Computed values

- chalcopyrite copper gallium diselenide, vacant Se site: r2SCAN with HSE06 band edges transition level above valence band (+2/0) 0.12 eV, transition level below conduction band (+2/0) 1.22 eV, transition level above valence band (0/-1) 1.09 eV, transition level below conduction band (0/-1) 0.26 eV, transition level above valence band (-1/-2) 1.34 eV, transition level below conduction band (-1/-2) 0.01 eV